First-principles data

formula  symmetry  case  functional  lattice thermal conductivity κL [W/(m K)]  isotopically pure κph [W/(m K)]  κL at 100 nm grain size [W/(m K)]  lattice thermal diffusivity αL [mm²/s]  constant-volume volumetric heat capacity ρc_v [MJ/(m³ K)]  heat-capacity-weighted anharmonic phonon linewidth as a percentage of frequency
TiFeRuGe  F-43m  at 300 K  r²SCAN  24  28  16  8.1  2.90  0.25